Computed values

crystal	symmetry	system	theory	remark	result
Be$_{2}$GeSiN$_{4}$	I$\bar{4}$	-	r2SCAN meta-GGA	-	dimensionless Fröhlich coupling strength for electrons 0.707; polaron binding energy for electrons 82 meV; polaron-renormalized electron effective mass 0.45 m_0; Fröhlich coupling constant α for holes 1.27; hole polaron stabilization energy 150 meV
Pb2CdSSe2	Imm2	-	WC	doubtful: the gap is so narrow that the bands may be inverted	average electron effective mass 0.17 m_0
CeAl	Cmcm	-	r2SCAN meta-GGA	-	electronic DOS at the Fermi energy 0.86 per eV per atom
Cu4TiTe4	I-42m	-	HSE06 hybrid DFT	-	high-frequency dielectric constant 9.92; refraction index 3.15; double refraction 0.026; R (below E$_{g}$) 0.268; clamped-ion polarisability 38.2 Å³ per formula unit
Ba$_{2}$SnO$_{4}$	Fddd	-	r²SCAN+rVV10	-	formation energy from the elements -2.53 eV per atom
Zn4InAs3	R-3m	-	r2SCAN meta-GGA	-	nearest-neighbour bond length d(Zn–As) 2.46 Å; nearest-neighbour bond length d(In–As) 3.25 Å
VNi$_{2}$Si$_{2}$	I4/mmm	with the lattice vectors of TaNi$_{2}$Si$_{2}$	WC	-	calculated band gap 0.00 eV
Sr3Pt3Ga8	C2/m	-	r2SCAN meta-GGA	-	width of the hyperbolic frequency range 0.00 eV; mean interband ε″ (800–2500 nm) 45